Calculated properties

* cubic TaCo4Au (F-43m, no. 216): DFT-r2SCAN (remark: doubtful) unit cell volume 306.4 Å³, number of atoms in the cell 24
* hexagonal Mg6AuIn (P-6m2, no. 187): DFT-r2SCAN unit cell volume (8 atoms) 162.9 Å³, volume per atom 20.36 Å³
* CdZnO2 (P3m1): DFT-PBEsol unit cell volume 55.48 Å³, number of atoms in the cell 4
* tetragonal ordered In0.5Al0.25Ga0.25S (I-42m, no. 121): DFT-r2SCAN unit cell volume 374.3 Å³, number of atoms in the cell 16, volume per atom 23.39 Å³
* chalcopyrite copper gallium telluride (I-42d, no. 122): DFT-HSE06 unit cell volume (Z = 4) 442.2 Å³
* tetragonal CaScAu2 (P4/mmm, no. 123): DFT-r2SCAN unit cell volume 84.00 Å³, number of atoms in the cell 4
* monoclinic Tl5PbSi3 (P21/m, no. 11): DFT-r2SCAN unit cell volume 1944 Å³, number of atoms in the cell 72, volume per atom 27.00 Å³
* Sr4SeO3 (Pm-3m): WC unit cell volume (8 atoms) 166.5 Å³
* rhombohedral NaLiTa2O6 (R3, no. 146): MACE-MPA-0 (machine-learned potential) unit cell volume (hexagonal axes) 351.5 Å³, number of formula units Z 3
* orthorhombic Cs4Ge(P2Se6)2 (Pca21, no. 29): r2SCAN0 unit cell volume 2869 Å³, number of formula units Z 4
* monoclinic rhodium silicide (RhSi) (P21/c, no. 14): DFT-PBE unit cell volume (8 atoms) 108.7 Å³
* monoclinic GeSbSe (C2/m, no. 12): r2SCAN+D3(BJ) unit cell volume 339.2 Å³, number of atoms in the cell 12
* cubic MgSc3N (Pm-3m, no. 221): DFT-r2SCAN unit cell volume (Z = 1) 91.87 Å³
* hexagonal SrC8 (P6/mmm, no. 191): DFT-r2SCAN unit cell volume (9 atoms) 104.2 Å³
* Co2TeSeBr2 (Pmm2): r2SCAN+rVV10 unit cell volume (Z = 1) 132.2 Å³, volume per atom 22.04 Å³
* orthorhombic vanadium pentoxide (V2O5) (P212121, no. 19): DFT-r2SCAN unit cell volume (Z = 4) 373.5 Å³, volume per atom 13.34 Å³